Calculated properties

monoclinic Sr2SiSe4 (space group No. 11)
functional: HSE06, on r2SCAN's cells
HSE06 gap's slope with the logarithm of the volume: 0.00 eV
HSE06 gap's slope with pressure: -0.1 meV per GPa